We ran r2SCAN on amorphous Fe74B15Hf11 (remark: a learned potential made the glass) and found that its density is 8.725 g/cm³, its mean coordination is 12.235, its mean bond length is 2.567 Å and its formation energy is 0.006 eV/atom.
We ran r2SCAN+rVV10 on Hg1 I6 Pa1 Sn1 in #163 and found that its largest spin moment within a sphere is 1.04 μB.
We ran r2SCAN on Ag2 C1 La4 in #12 and found that its bulk over shear modulus is 2.81, its longitudinal sound speed is 3.15 km/s, its transverse sound speed is 1.55 km/s, its mean sound speed is 1.74 km/s, its Debye temperature is 170 K and its minimum lattice thermal conductivity is 0.38 W/(m K).
We ran r2SCAN on the InAs (100)–ZrSi interface and found that its interface energy is 0.57 J/m².
We ran optB86b-vdW on a 2D sheet of Bi2 S2 Te1 in #166 (number of layers: 1) and found that its surface electron affinity is 5.00 eV.
We ran HSE06 on Ag1 F8 Li2 Pt1 in #65 and found that its calculated band gap is 2.85 eV.
When SrY2Sn9 in P4/mmm is calculated with r2SCAN (remark: metallic, and in good metals electrons carry most of the heat), the bulk over shear modulus is 2.60, the longitudinal sound speed is 3.50 km/s, the transverse sound speed is 1.76 km/s, the mean sound speed is 1.98 km/s, the Debye temperature is 197 K and the minimum lattice thermal conductivity is 0.44 W/(m K).
When fluorine on an interstitial interface site of a PtSi(001) film on Si(001) (0.84×10¹⁴ atoms/cm²) is calculated with r2SCAN (remark: another sort of site lies lower; the Fermi level reaches a band edge; an idealized interface; this method failed its lab check), the electron barrier is 0.72 eV and the hole barrier is 0.06 eV.
We ran r2SCAN + spin-orbit coupling on Cu3 K1 Te2 in #12 (remark: The undoped crystal's own electrons and holes change the coefficient by 10 μV/K or more up to 10¹⁸ per cm³ at 900 K, and the second set's often at heavier doping and lower temperature too. Those values hang on the gap, and on giving electrons and holes the same relaxation time. r2SCAN usually makes a gap too narrow. HSE06 gives these bands a gap of 1.28 eV) and found that its undoped Seebeck coefficient with scattering by density of states (600 K) is -643 μV/K.
We ran HSE06 on Cl6 Ge1 K2 Mn1 in #2 and found that its sizes of the largest moments within atomic spheres (Mn) is 4.46 μB.
We ran r2SCAN+rVV10 with HSE06 band edges on Br on Se's site in monoclinic InSe in C2/m (in the growth that favours it most) and found that its formation energy with Fermi level at valence band top (charge +1) is -0.49 eV and its formation energy with Fermi level at valence band top (charge 0) is 1.07 eV.
We ran r2SCAN on Hg5Ta2Te2S2 in P-3m1 (remark: with spin-orbit coupling) and found that its energy above competing phases is 87 meV/atom.